[a dielectric-dependent hybrid+SOC] PbSnO3/La0.5Y0.5ScO3 on La0.5Y0.5ScO3(001): VBM of PbSnO3 relative to La0.5Y0.5ScO3 = 0.382 eV, calculated E_g(PbSnO3) = 3.179 eV, calculated E_g(La0.5Y0.5ScO3) = 6.313 eV
[r²SCAN] trigonal KLiZnTe2 (P3m1) (remark: doubtful): ε_∞ (isotropic average) = 5.470, n_∞ (orientational average) = 2.339